Simulation summary

When orthorhombic Ni3Zn2Ge [Cmmm, no. 65] is calculated with r²SCAN, the shear modulus is 42.2 GPa, the Young's modulus is 117 GPa, the Poisson ratio is 0.38, the density is 8.90 g/cm³, the hydrostatic bulk modulus is 167 GPa and the universal anisotropy index is 10.
When tetragonal Zr4AlGe [P4/mcc, no. 124] is calculated with r²SCAN, the shear modulus is 73.6 GPa, the Young's modulus is 182 GPa, the Poisson ratio is 0.24, the density is 6.27 g/cm³, the hydrostatic bulk modulus is 114 GPa and the universal anisotropy index is 0.28.
When triclinic Zn8Ti12N9 [P-1, no. 2] is calculated with r²SCAN, the shear modulus is 84 GPa and the Young's modulus is 213 GPa.
We ran r²SCAN on half-Heusler ScPtSb [F-43m] and found that its shear modulus is 60 GPa and its Young's modulus is 156 GPa.